Calculated properties

Formula & Space group & Theory & Result \\
\hline
RuRbF$_6$ & R-3m, no. 166 & vdW-DF2 & cell volume (hexagonal axes) 404.5 Å³; number of atoms in the cell 24 \\
delta-Y2S3 & P21/m & PBE+D3 & volume of the unit cell 695.1 Å³; number of formula units Z 6 \\
spinel In$_2$ZnO$_4$ & - & GGA-PBEsol & volume of the conventional unit cell (56 atoms) 710.3 Å³ \\
TaSbCl & P3m1, no. 156 & rev-vdW-DF2 & unit cell volume 67.57 Å³; number of formula units Z 1; volume per atom 22.52 Å³ \\
FeMnCeB$_6$ & C2/m, no. 12 & r2SCAN meta-GGA & cell volume (Z = 4) 329.8 Å³ \\
Al$_4$Pd$_3$AgBa$_2$ & P-4m2, no. 115 & PET-OMAD-S (machine-learned potential) & cell volume V 212.6 Å³; number of formula units Z 1 \\
Sn$_2$CoY & Cmcm, no. 63 & HSE06 hybrid DFT & cell volume 322.6 Å³; number of formula units Z 4 \\
BiAuInAg$_9$ & P3m1, no. 156 & AM05 & cell volume (Z = 1) 219.2 Å³ \\
Re$_5$Ta$_4$Ti & P4/mmm, no. 123 & r²SCAN-L & cell volume 161.1 Å³; number of atoms in the cell 10 \\
Ti$_2$ZrN$_3$ & P-3m1, no. 164 & GGA-PBE & unit cell volume 62.78 Å³; number of atoms in the cell 6 \\
Ga$_3$Zn$_5$Sr$_2$ & P-4m2, no. 115 & r2SCAN meta-GGA & cell volume V (10 atoms) 201.6 Å³ \\
Bi$_2$MgSr$_2$ & Cmc2$_1$, no. 36 & r²SCAN+rVV10 & unit cell volume 705.0 Å³; number of atoms in the cell 20 \\
NiCu$_3$Cs$_2$F$_{10}$ & P-1, no. 2 & r²SCAN+U & cell volume V (16 atoms) 245.1 Å³ \\
K$_2$CP$_2$ & I4/mmm, no. 139 & GGA-PBEsol & cell volume V 367.8 Å³; number of formula units Z 2 \\
Sc$_3$AsO$_6$ & P2$_1$/c, no. 14 & r²SCAN+rVV10 & volume of the conventional unit cell (Z = 8) 1132 Å³ \\
NaCl-type CaSe & - & r2SCAN meta-GGA & cell volume (Z = 4) 209.6 Å³ \\
Ce$_2$Ba$_2$O$_5$ & C2/m, no. 12 & r²SCAN+U & unit cell volume 345.8 Å³; number of atoms in the cell 18 \\
ZnNiFeTi & F-43m, no. 216 & GGA-PBEsol & unit cell volume 190.3 Å³; number of formula units Z 4 \\
Ba4CaTe5 & R-3m & HSE06 hybrid DFT & conventional cell volume (hexagonal axes, 30 atoms) 1238 Å³ \\
Nb$_4$CAs$_3$ & P3m1, no. 156 & DFT-LDA & conventional cell volume (Z = 2) 246.1 Å³ \\
Zn$_2$Mg$_2$As$_2$Te & R-3m, no. 166 & HSE06+D3 & volume of the unit cell (hexagonal axes) 418.5 Å³; number of atoms in the cell 21; volume per atom 19.93 Å³ \\
Mg2Zn2CrN4S & C2 & r2SCAN meta-GGA & unit cell volume 259.2 Å³; number of formula units Z 2 \\
Ge$_2$SbTe$_2$I$_3$ & Cmcm, no. 63 & rev-vdW-DF2 & unit-cell volume 1041 Å³; number of atoms in the cell 32 \\
AuHf$_4$N$_2$S & P-6m2, no. 187 & BEEF-vdW & cell volume V 122.2 Å³; number of atoms in the cell 8 \\
AlGa2PAs2 & Imm2 & GGA-PBEsol & cell volume V (12 atoms) 262.6 Å³; volume per atom 21.88 Å³ \\
HgPbZn2S3Se & Cm & r2SCAN meta-GGA & unit cell volume 417.3 Å³; number of atoms in the cell 16 \\
Hg$_2$SSe & R3m, no. 160 & GGA-PBEsol & unit-cell volume (hexagonal axes) 326.8 Å³; number of formula units Z 3 \\
Zr4MnCu & P4/mmm & GGA-PBEsol & volume of the conventional unit cell (Z = 1) 108.7 Å³ \\
X2-Sc$_2$SiO$_5$ & - & PET-MAD-S 1.6+D3(BJ) (machine-learned potential) & unit cell volume 741.4 Å³; number of atoms in the cell 64 \\
Mn3GeN & Cmcm & r2SCAN meta-GGA & cell volume V 257.4 Å³; number of formula units Z 4; volume per atom 12.87 Å³ \\
Al$_4$P$_2$AsSb & P-42m, no. 111 & MACE-MPA-0+D3(BJ) (machine-learned potential) & unit cell volume (8 atoms) 180.7 Å³; volume per atom 22.59 Å³ \\
HgMgS$_2$ & Pmc2$_1$, no. 26 & AM05 & unit cell volume (8 atoms) 195.7 Å³ \\